Task: estimate the r²SCAN, from the optical spectrum result for Sc₂₃VO₃₂ [P4/mmm, #123] (wavelength: 633, thickness: 10).
Answer: plasma energy of the free electrons 3.80 eV

Q: What does r²SCAN, from the optical spectrum give for W₃B [Cmcm, #63]?
A: The plasma energy of the free electrons is 4.28 eV.

Q: What does r²SCAN, from the optical spectrum give for PrY₃Zn₂ [P2₁/m, #11]?
A: The plasma energy of the free electrons is 1.46 eV.

Task: estimate the r²SCAN+rVV10, from the optical spectrum result for MgIn₂ [P4/nmm, #129].
Answer: plasma energy of the free electrons 8.59 eV